Calculated properties

Q: What does r2SCAN give for NbPdAl2 (space group P4/mmm)?
A: The electric field gradient V_zz at Nb is 5.50 ×10²¹ V/m², the Nb quadrupolar asymmetry parameter η_Q is 0.00, the Nb quadrupolar coupling constant C_Q (absolute value) is 42.6 MHz, the highest nuclear quadrupole resonance frequency of niobium is 7.10 MHz, the electric field gradient V_zz at Pd is 5.57 ×10²¹ V/m² and the Pd quadrupolar asymmetry parameter η_Q is 0.00.

Q: What does HSE06 give for triclinic LiBaF4 (space group P-1)?
A: The computed band-gap energy is 3.2 eV.

Q: What does PBEsol give for orthorhombic CaNiIn4 (space group Cmcm)?
A: The formation energy per atom is -0.3 eV per atom.

Q: What does WC give for Hf incorporated on the Nb sublattice (HfNb) (site 5 of 7) in orthorhombic Nb13Pd3 (space group Amm2) (1 in 26)?
A: The electronic DOS in a window of about ±0.4 eV centered on the Fermi energy is 0.927 states/eV per atom.

Q: What does HSE06 give for CF-type CaAl2O4?
A: The computed band-gap energy is 6.8 eV.

Q: What does r2SCAN give for orthorhombic AgPaVS4 (space group Imma)?
A: The n-type DOS effective mass is 3.9 m0, the effective density of states in the conduction band at 300 K is 1.9e+20 cm⁻³, the energy of the next same-spin conduction band above the lowest conduction band is 0.03 eV, the effective mass of holes is 2.8 m0, the m*_DOS,h is 3.3 m0 and the N_V (300 K) is 1.5e+20 cm⁻³.

Q: What does r²SCAN+SOC give for Zr3Co2Ru (space group P4/mmm)?
A: The orbital moment of Co for c-axis magnetisation is 0.052 Bohr magnetons, the orbital moment of Ru for c-axis magnetisation is 0.003 Bohr magnetons, the m_L(Co) with spins along the a direction is 0.051 Bohr magnetons and the m_L(Ru) with spins along the a direction is -0.001 Bohr magnetons.

Q: What does r²SCAN+SOC give for electron carriers in orthorhombic Ba4Ti3O10 (space group Fmm2)?
A: The thermoelectric power (TEP) at 300 K with doping of 1e+18 per cubic centimetre is -600 μV/K, the thermoelectric power (TEP) at 300 K with doping of 1e+19 per cubic centimetre is -402 μV/K, the thermoelectric power (TEP) at 300 K with doping of 1e+20 per cubic centimetre is -203 μV/K and the thermoelectric power (TEP) at 300 K with doping of 1e+21 per cubic centimetre is -41 μV/K.

Q: What does r²SCAN+D3(BJ) give for rhombohedral AuAlS2 (space group R-3m)?
A: The lowest Γ-point phonon frequency excluding acoustic modes (imaginary reported as negative) is 90.67 cm-1, the lattice thermal conductivity (κ_xx + κ_yy + κ_zz)/3 at 300 K is 20.23 W/(m K), the κ_lat ⊥ c at 300 K is 16.83 W/(m K), the lattice thermal conductivity parallel to c (300 K) is 27.04 W/(m K) and the directionally averaged lattice thermal conductivity at 300 K without isotope scattering is 20.32 W/(m K).

Q: What does r2SCAN give for Mg2ZnTeO6 (space group R3) (remark: signs depend on the cell's orientation)?
A: The piezoelectric charge coefficient d11 is -2.9 pC/N, the piezoelectric charge coefficient d14 is 4.2 pC/N, the piezoelectric charge coefficient d15 is 12.7 pC/N, the piezoelectric charge coefficient d22 is 3.4 pC/N, the piezoelectric charge coefficient d31 is 0.7 pC/N and the piezoelectric charge coefficient d33 is 3.9 pC/N.

Q: What does r²SCAN+rVV10 give for Ba5BiAt5 (space group C2/m)?
A: The partial DOS of Ba 5d states at E_F per eV and Ba atom is 0.87, the partial DOS of Bi 6s states at E_F per eV and Bi atom is 0.012, the partial DOS of Bi 6p states at E_F per eV and Bi atom is 0.062 and the partial DOS of At 6p states at E_F per eV and At atom is 0.037.

Task: estimate the r2SCAN result for beta-Mo2N.
Answer: stiffness matrix element C11 562 GPa, stiffness matrix element C12 160 GPa, stiffness matrix element C13 255 GPa, stiffness matrix element C33 422 GPa, stiffness matrix element C44 45.5 GPa and stiffness matrix element C66 162 GPa

Q: What does r²SCAN with HSE06 band edges give for N incorporated on the O sublattice (NO) in monoclinic RbH2PO3 (space group P21/c) (site 4e at 0.33 0.13 0.76, in equilibrium with the phases into which the crystal would decompose)?
A: The energy of formation for net charge +3 with the electron chemical potential at the VBM is -2.51 eV, the energy of formation for net charge +2 with the electron chemical potential at the VBM is -1.55 eV, the energy of formation for net charge +1 with the electron chemical potential at the VBM is -1.22 eV, the energy of formation for net charge 0 with the electron chemical potential at the VBM is 1.91 eV and the energy of formation for net charge -1 with the electron chemical potential at the VBM is 5.82 eV.

Task: estimate the r²SCAN shifted to the HSE06 gap result for orthorhombic Ac2NpO6 (space group Pnnm).
Answer: threshold energy for direct absorption of 1 per micrometer 4.89 eV, computed onset–gap separation (E_onset − E_gap) 0.83 eV, threshold energy for direct absorption of 10 per micrometer 5.21 eV, 589 nm absorption coefficient due to k-conserving transitions 0.00 per μm and ideal solar conversion efficiency of a 0.5 micron thick PV cell without phonon-assisted absorption 0.0 %

Q: What does HSE06 give for a (0001) slab of trigonal MgSb4Te7 (space group P-3m1) (outermost layer Te, subsurface Sb, Te and Mg, from the bulk band edges)?
A: The surface ionisation energy is 4.7 eV.

Task: estimate the r²SCAN+rVV10 result for Sc2Te3 (space group C2/m) (remark: may be too low, without LO-TO splitting).
Answer: ω_max 267 cm-1

Task: estimate the r2SCAN result for alpha-NaCuPO4.
Answer: stiffness matrix element C11 131 GPa, stiffness matrix element C12 27.5 GPa, stiffness matrix element C13 41.1 GPa, stiffness matrix element C22 52.9 GPa, stiffness matrix element C23 23.6 GPa and stiffness matrix element C33 146 GPa

Q: What does r2SCAN give for monoclinic Sc4HfZr (space group C2/c)?
A: The d_NN(Sc–Hf) is 3.04 Å, the d_NN(Sc–Zr) is 3.05 Å and the Sc–Sc nearest-neighbor distance is 3.18 Å.

Q: What does r²SCAN and r²SCAN+rVV10 give for CsBi2Br7 (space group P-1)?
A: The maximum polar-mode LO frequency ω_LO is 202 cm-1.

Task: estimate the r2SCAN result for monoclinic Ti4IrS8 (space group C2/m).
Answer: V/N 18 Å3/atom

Task: estimate the r²SCAN+SOC result for holes in AgIO4 (space group I41/a) (remark: The undoped crystal's own electrons and holes change the coefficient by 10 μV/K or more up to 10¹⁸ per cm³ at 300 K, up to 10²⁰ at 600 K and up to 10²¹ at 900 K, and the second set's often at heavier doping and lower temperature too. Those values, of which some even have their sign reversed, hang on the gap, and on giving electrons and holes the same relaxation time. r2SCAN usually makes a gap too narrow. HSE06 gives these bands a gap of 1.62 eV; The holes are so heavy that they may hop rather than move in bands, which the calculation assumes).
Answer: thermoelectric power (TEP) at 900 K with doping of 1e+18 per cubic centimetre -216 μV/K, thermoelectric power (TEP) at 900 K with doping of 1e+19 per cubic centimetre -219 μV/K, thermoelectric power (TEP) at 900 K with doping of 1e+20 per cubic centimetre -113 μV/K and thermoelectric power (TEP) at 900 K with doping of 1e+21 per cubic centimetre 231 μV/K

Task: estimate the r²SCAN+rVV10 result for Ba2SnO4(001) [I4/mmm] grown on CaZn2As2(0001) [P-3m1].
Answer: work of interfacial separation 0.763 J/m^2, shortest interatomic distance across the interface 1.87 Å and interface dipole Δ -2.50 eV

Q: What does r2SCAN give for monoclinic Li2BeH4 (space group P21/c)?
A: The u_rms(H) along a at 298 K is 0.188 Å, the √⟨u_b²⟩ of H at 298 K is 0.175 Å and the rms thermal displacement of H atoms parallel to c at 298 K is 0.188 Å.

Q: What does r2SCAN give for rhombohedral Ac2MnPuS6 (space group R-3)?
A: The saturation magnetic polarisation J_s is 0.42 T.